Simulation summary

Ba8Sr2Zn [Immm] was studied in r2SCAN, where its plasma frequency equals 1.30 eV, its rms Fermi velocity equals 2.22 ×10⁵ m/s, its resistivity times mean free path equals 71.8 ×10⁻¹⁶ Ω m², its lowest plasma frequency equals 0.83 eV, its highest plasma frequency equals 1.53 eV and its resistivity times mean free path along best axis equals 54.2 ×10⁻¹⁶ Ω m².

Within r²SCAN+rVV10, AgMo6Se6 [C2/m] is found to have a plasma frequency of 1.47 eV, a rms Fermi velocity of 2.22 ×10⁵ m/s, a resistivity times mean free path of 62.0 ×10⁻¹⁶ Ω m², a lowest plasma frequency of 0.46 eV, a highest plasma frequency of 2.41 eV and a resistivity times mean free path along best axis of 25.4 ×10⁻¹⁶ Ω m².